{"formula": "monoclinic W2O3I4", "sg": "C2/m", "xc": "r²SCAN+rVV10", "density [g/cm^3]": 6.42, "E_hull (compound itself excluded from the hull) [meV/atom]": 41, "cohesive energy [eV/atom]": 4.56, "N(EF) [per eV per atom]": 0.34}
{"formula": "tetragonal AlGaRu", "sg": "I4mm", "xc": "r2SCAN", "density [g/cm^3]": 7.95, "E_hull (compound itself excluded from the hull) [meV/atom]": 31, "cohesive energy [eV/atom]": 4.82, "N(EF) [per eV per atom]": 0.06}